DFT results

Task: estimate the r2SCAN+U result for HgMnV2O6 in I4/mmm.
Answer: total spin moment 0.00 μB per formula unit

Q: What does r2SCAN+U give for MgV2O3 (magnesium vanadium oxide) in P-3m1?
A: The net moment is 0.00 μB/formula unit.